First-principles data

crystal	symmetry	method	mean distance from Rb to its 10 nearest neighbours [Å]
Cs3RbH4Se4	P1	DFT (PBEsol)	3.527